HSE06 hybrid DFT gives Hf2GaB in R3m, no. 160 a cell volume V (hexagonal axes, Z = 3) of 212.7 Å³. r2SCAN+D3(BJ) gives MgZn2Cl6 in C2/m a cell volume V of 384.8 Å³ and a number of formula units Z of 2. MACE-MPA-0 (machine-learned potential) predicts that Sr2RuFeO6 in Fm-3m, no. 225 has a cell volume V (Z = 4) of 501.8 Å³ and a volume per atom of 12.54 Å³. r2SCAN meta-GGA gives TiCuAu8 in C2/m, no. 12 a cell volume V (20 atoms) of 335.5 Å³. MACE-MPA-0 (machine-learned potential) predicts that TiSn2SiO8 in P3m1, no. 156 has a cell volume V of 300.6 Å³, a number of atoms in the cell of 12 and a volume per atom of 25.05 Å³. PET-OMAD-S (machine-learned potential) gives erniggliite (Tl2As2SnS6) a cell volume V (Z = 1) of 274.1 Å³ and a volume per atom of 24.92 Å³. DFT (PBEsol) predicts that Co6CuAg in Pmm2, no. 25 has a cell volume V (Z = 1) of 90.80 Å³ and a volume per atom of 11.35 Å³. MS1 gives MgLa2TiO6 in C2/m, no. 12 a cell volume V (Z = 2) of 245.3 Å³. AM05 gives InGa3PAs3 in Pm, no. 6 a cell volume V of 191.7 Å³ and a number of formula units Z of 1. MS-PBEl gives NpIr2Si2 in P4/nmm, no. 129 (remark: not the ground state) a cell volume V of 164.6 Å³, a number of formula units Z of 2 and a volume per atom of 16.46 Å³. r2SCAN meta-GGA predicts that Mn3CoRu5Bi3 in Imm2, no. 44 has a cell volume V of 376.6 Å³, a number of formula units Z of 2 and a volume per atom of 15.69 Å³. HSE06 hybrid DFT predicts that Li2ThN2 in P-3m1, no. 164 has a cell volume V of 64.20 Å³ and a number of formula units Z of 1. r2SCAN meta-GGA predicts that Pd4GeSi3 in Pm, no. 6 has a cell volume V of 121.1 Å³ and a number of formula units Z of 1. r2SCAN meta-GGA predicts that monoclinic CsLiSO4 has a cell volume V (28 atoms) of 455.0 Å³ and a volume per atom of 16.25 Å³. DFT (PBEsol) predicts that RuPtGeSi in Pmc21 has a cell volume V of 117.0 Å³, a number of atoms in the cell of 8 and a volume per atom of 14.62 Å³. DFT-LDA predicts that CaMgF4 in P4/mmm, no. 123 has a cell volume V (Z = 1) of 66.22 Å³. DFT (PBEsol) gives Fe2Si8As3P5 in P1 a cell volume V of 296.0 Å³, a number of formula units Z of 1 and a volume per atom of 16.45 Å³. rMS-RPBEl gives TiTa2 in P6_3/mmc, no. 194 a cell volume V of 222.8 Å³ and a number of atoms in the cell of 12. r2SCAN meta-GGA gives Sc2RuZn in Fm-3m, no. 225 a cell volume V of 275.2 Å³ and a number of formula units Z of 4. OFR2 gives MgIr2Ga2 in P4/mbm a cell volume V (Z = 2) of 149.0 Å³. MACE-MPA-0 (machine-learned potential) predicts that K2TaNbO6 in Pmm2 has a cell volume V of 133.8 Å³, a number of formula units Z of 1 and a volume per atom of 13.38 Å³. DFT (PBEsol) predicts that Ru6CoNi in Pm-3, no. 200 has a cell volume V (8 atoms) of 103.5 Å³ and a volume per atom of 12.94 Å³. DFT-LDA predicts that Si3C in P-4m2 has a cell volume V of 56.78 Å³ and a number of atoms in the cell of 4. rVV10 predicts that FeI4 in I-42m, no. 121 has a cell volume V (Z = 2) of 375.0 Å³.